Simulation summary

At the r2SCAN level, the (001) surface of Sr2MgUO6 (space group P21/c) shows a surface formation energy of 1.1 J/m^2.

At the r2SCAN+rVV10 level, H0.35Si0.3N0.25O0.1 glass (2.206 g/cm3) (remark: a learned potential made the glass) shows a Born effective charge averaged over H atoms of -0.27 e, a Born effective charge averaged over N atoms of -2.20 e, a Born effective charge averaged over O atoms of -1.91 e and a Born effective charge averaged over Si atoms of 2.78 e.

At the HSE06 level, CsSc2SbO6 (space group R-3) (temperature: 300) shows a HSE06 κ_ph(300 K) along the crystallographic c axis from the Peierls–Boltzmann equation of 1.15 W/m-K.

At the HSE06 level, trigonal Pt2Ni3Pb4 (space group P3m1) (under biaxial strain of -0.75% in the (0001) plane) shows a calculated bandgap of 0.0 eV.

According to r2SCAN, tetragonal Cs2AgCuF6 (space group I4/mmm) has a formation energy relative to the convex hull of 0.0 meV per atom, a crystal binding energy relative to isolated atoms of 3.58 eV/atom and a mass density of 5.61 g/cm3.

According to r2SCAN+rVV10 with HSE06 band edges, ML phosphorene contacted by Ag(100) (remark: this method failed a lab check: a barrier's change between two contacts, against spectra) has a Φ_Bn of 0.342 eV and a Φ_Bp of 1.17 eV.

According to r2SCAN+rVV10, KTbCl4 (space group P4/nbm) (remark: or more) has a hole effective mass in the heaviest direction of 50 m₀.

According to r2SCAN, tetragonal ScPt2Au (space group P4/mmm) has a closest Pt–Au contact distance of 2.83 angstrom and a closest Sc–Pt contact distance of 2.83 angstrom.

At the r2SCAN+rVV10 level, In(101) on MoSi-ended Mo3Si(001) (A15 structure) shows an ideal work of separation of 1.89 J/m^2, a work of adhesion W_ad (at most 2γ_metal) of 1.03 J/m^2, a contact angle θ of 0 ° and an interfacial separation of 2.34 angstrom.

According to r2SCAN+rVV10 with HSE06 band edges, Ba2AgSb (space group Fm-3m) has a p-type pinning energy E_pin(p) − E_VBM of 0.41 eV and an n-type doping limit below the CBM of -0.12 eV.

According to r2SCAN, KN5 (space group Pnma) has a formation energy relative to the convex hull of 125 meV per atom, a crystal binding energy relative to isolated atoms of 4.14 eV/atom and a mass density of 1.97 g/cm3. In experiments on KN5 (phase not stated), the density is 2.002 g/cm³ (single crystal, 150 K, X-ray diffraction).

According to r2SCAN, cubic Ti16Al48B (space group Fm-3m) (NM calculation) has a ΔE_f of -0.4 eV/atom.